- Ge3F8 in P2_1/c, no. 14: r2SCAN+rVV10 centroid of the Ge-projected phonon DOS 206 1/cm, centroid of the F-projected phonon DOS 305 1/cm